Crystal; Space group; Functional; Hyperbolic bandwidth [eV]; Average interband ε₂ between 800 and 2500 nm
tetragonal CuAu4Zn5; P4/mmm, #123; r2SCAN; 0.00; 23
orthorhombic Ca2NiPd2; Immm, #71; r2SCAN; 0.00; 28
tetragonal LaIrAl3; I4mm, #107; r2SCAN; 0.00; 43
Rh5Ir; C2/m; r2SCAN; 0.00; 65
hexagonal CaPt6Ga4; P-6m2, #187; r2SCAN; 0.00; 40
Nb2RhZn; Pmmm; r2SCAN; 0.00; 39
Ba2NiIrSi2; P-4m2; r2SCAN+rVV10; 0.00; 24
GaAl11; P6/mmm; r2SCAN; 0.00; 124
tetragonal CaTiIr; P4/nmm, #129; r2SCAN; 0.00; 20
MnPdPt4As; P4/mmm; r2SCAN; 0.00; 28
orthorhombic Sc2HfRh3; Cmmm, #65; r2SCAN; 0.00; 21
tetragonal Mo2Rh9Pd; P4/mmm, #123; r2SCAN; 0.00; 96
rhombohedral La2Mg15Ag2; R-3m, #166; r2SCAN; 0.00; 51
rhombohedral Y2PdTe; R3m, #160; r2SCAN+rVV10; 0.00; 26
tetragonal SrPdAuSn2; P4/nmm, #129; r2SCAN; 0.00; 30
LaIn2Ge; P4/mmm; r2SCAN; 0.00; 45
tetragonal Ba2PdPt3In4; P-4m2, #115; r2SCAN; 0.00; 33
TiNb2Pd; P4mm; r2SCAN; 0.00; 62
monoclinic ordered Mg0.5Zn2.5Au2; C2/m, #12; r2SCAN; 0.00; 45
Sc2CrAl3; P63/mmc; r2SCAN; 0.00; 35
orthorhombic LaYMg; Cmcm, #63; r2SCAN; 0.00; 44
BaLa3Ru; C2/m; r2SCAN; 0.00; 35
hexagonal MgPdP; P-62m, #189; r2SCAN; 0.00; 23
monoclinic Ni2IrZn8; C2/m, #12; r2SCAN; 0.00; 41
ZrFeAl; Imma; r2SCAN; 0.00; 38
orthorhombic Sr2CuZn5; Cmcm, #63; r2SCAN; 0.00; 55
orthorhombic NbIr5; Cmmm, #65; r2SCAN; 0.00; 69
CaBe2Ge2-type NdIr2Si2; -; r2SCAN; 0.00; 30
Sr6Pd5; Immm; r2SCAN; 0.00; 34
La4SiSbSe2; P2/m; r2SCAN+rVV10; 0.00; 4.2
hexagonal MnCoSi; -; r2SCAN; 0.00; 39
tetragonal Ir2PdZn4; I4/mmm, #139; r2SCAN; 0.00; 33